Calculated properties

crystal, symmetry, method, result
TaVO₄, "I4₁md, tetragonal", PBEsol+U, high-frequency dielectric constant 6.72; ionic dielectric constant 35.1; RI 2.59; linear birefringence 0.029; normal-incidence reflectance below the band gap 0.197; clamped-ion polarisability 10.4 Å³ per formula unit
La₄RhO₇, "C2/m, monoclinic", PBEsol+U, high-frequency dielectric constant 5.67; ionic dielectric constant 19.8; RI 2.38; linear birefringence 0.224; normal-incidence reflectance below the band gap 0.167; clamped-ion polarisability 26.4 Å³ per formula unit
Ba₂YbSbO₆, "Fm3̄m, cubic", r2SCAN and PBEsol+U, high-frequency dielectric constant 4.43; ionic dielectric constant 16.5; RI 2.11; linear birefringence 0.000; normal-incidence reflectance below the band gap 0.127; clamped-ion polarisability 18.7 Å³ per formula unit
TbWO4Br, P-1, r2SCAN, high-frequency dielectric constant 3.61; RI 1.90; linear birefringence 0.099; normal-incidence reflectance below the band gap 0.096; clamped-ion polarisability 14.0 Å³ per formula unit